Within r²SCAN shifted to the HSE06 gap, La3NiGaS7 [P63] is found to have a n(0) of 2.45, a clamped-ion dielectric permittivity ε(∞) of 6.01, a real refractive index (589 nm) of 2.58, a Δn (long-wavelength limit) of 0.013, a birefringence at 589 nm of 0.036 and an Abbe no. of 14. Am2O2(CO3) [Cmcm] was studied in r²SCAN shifted to the HSE06 gap, where its n(0) equals 2.01, its clamped-ion dielectric permittivity ε(∞) equals 4.05, its real refractive index (589 nm) equals 2.09, its Δn (long-wavelength limit) equals 0.149, its birefringence at 589 nm equals 0.181 and its Abbe no. equals 11. LiCrF4 [I41md] was studied in r²SCAN+U shifted to the HSE06 gap, where its n(0) equals 1.54, its clamped-ion dielectric permittivity ε(∞) equals 2.37, its real refractive index (589 nm) equals 1.55, its Δn (long-wavelength limit) equals 0.029, its birefringence at 589 nm equals 0.029 and its Abbe no. equals 60. Within r²SCAN+rVV10 shifted to the HSE06 gap, C15H18O5S2 [Cc] is found to have a n(0) of 1.69, a clamped-ion dielectric permittivity ε(∞) of 2.85, a real refractive index (589 nm) of 1.71, a Δn (long-wavelength limit) of 0.089, a birefringence at 589 nm of 0.102 and an Abbe no. of 43. Within r²SCAN+rVV10 shifted to the HSE06 gap, K3PmSb2Te6 [C2/m] is found to have a n(0) of 3.17, a clamped-ion dielectric permittivity ε(∞) of 10.0, a real refractive index (589 nm) of 4.89, a Δn (long-wavelength limit) of 0.453, a birefringence at 589 nm of 2.131 and a direct optical absorption onset E_onset at 1 μm⁻¹ of 2.13 eV. CsNaPtBi2 [Cmcm] was studied in r²SCAN shifted to the HSE06 gap + spin-orbit coupling, where its n(0) equals 3.80, its clamped-ion dielectric permittivity ε(∞) equals 14.5, its real refractive index (589 nm) equals 3.15, its Δn (long-wavelength limit) equals 0.431, its birefringence at 589 nm equals 0.484 and its direct optical absorption onset E_onset at 1 μm⁻¹ equals 0.98 eV. Within r²SCAN shifted to the HSE06 gap + spin-orbit coupling, Rb2Ba2UO6 [C2/m] is found to have a n(0) of 1.76, a clamped-ion dielectric permittivity ε(∞) of 3.10, a real refractive index (589 nm) of 1.79, a Δn (long-wavelength limit) of 0.088, a birefringence at 589 nm of 0.097 and an Abbe no. of 34. RbMnGeBr5 [C2/c] was studied in r²SCAN+U+rVV10 shifted to the HSE06 gap, where its n(0) equals 2.00, its clamped-ion dielectric permittivity ε(∞) equals 4.02, its real refractive index (589 nm) equals 2.11, its Δn (long-wavelength limit) equals 0.118, its birefringence at 589 nm equals 0.170 and its Abbe no. equals 11. Within r²SCAN+U shifted to the HSE06 gap, Rb2CrF6 [Fm-3m] is found to have a n(0) of 1.51, a clamped-ion dielectric permittivity ε(∞) of 2.27, a real refractive index (589 nm) of 1.52, an Abbe no. of 43, a direct optical absorption onset E_onset at 1 μm⁻¹ of 3.39 eV and a calculated offset of the absorption onset above the band gap of 0.04 eV. gadolinium(III) iodate [P21/c] was studied in r²SCAN shifted to the HSE06 gap, where its n(0) equals 1.97, its clamped-ion dielectric permittivity ε(∞) equals 3.89, its real refractive index (589 nm) equals 2.02, its Δn (long-wavelength limit) equals 0.096, its birefringence at 589 nm equals 0.104 and its Abbe no. equals 29. Rb2CeTeO6 [Fm-3m] was studied in r²SCAN shifted to the HSE06 gap, where its n(0) equals 2.00, its clamped-ion dielectric permittivity ε(∞) equals 4.01, its real refractive index (589 nm) equals 2.08, its Abbe no. equals 16, its direct optical absorption onset E_onset at 1 μm⁻¹ equals 3.47 eV and its calculated offset of the absorption onset above the band gap equals 0.36 eV. C6H14N8O4 [P21/c] was studied in r²SCAN+rVV10 shifted to the HSE06 gap, where its n(0) equals 1.71, its clamped-ion dielectric permittivity ε(∞) equals 2.94, its real refractive index (589 nm) equals 1.75, its Δn (long-wavelength limit) equals 0.342, its birefringence at 589 nm equals 0.380 and its Abbe no. equals 25. K2La2IrO7 [R-3c] was studied in r²SCAN shifted to the HSE06 gap, where its n(0) equals 2.21, its clamped-ion dielectric permittivity ε(∞) equals 4.87, its real refractive index (589 nm) equals 2.48, its Δn (long-wavelength limit) equals 0.100, its birefringence at 589 nm equals 0.268 and its direct optical absorption onset E_onset at 1 μm⁻¹ equals 2.29 eV. Within r²SCAN+rVV10 shifted to the HSE06 gap, SbPO2Cl6 [P21/c] is found to have a n(0) of 1.75, a clamped-ion dielectric permittivity ε(∞) of 3.05, a real refractive index (589 nm) of 1.78, a Δn (long-wavelength limit) of 0.067, a birefringence at 589 nm of 0.075 and an Abbe no. of 29. Within r²SCAN+U shifted to the HSE06 gap, NiCO4 [P21] is found to have a n(0) of 1.73, a clamped-ion dielectric permittivity ε(∞) of 3.00, a real refractive index (589 nm) of 1.76, a Δn (long-wavelength limit) of 0.169, a birefringence at 589 nm of 0.188 and an Abbe no. of 30. ordered Hg0.5Zn0.5Se2C2N2 [I-4] was studied in r²SCAN shifted to the HSE06 gap, where its n(0) equals 2.01, its clamped-ion dielectric permittivity ε(∞) equals 4.05, its real refractive index (589 nm) equals 2.11, its Δn (long-wavelength limit) equals 0.121, its birefringence at 589 nm equals 0.157 and its Abbe no. equals 13.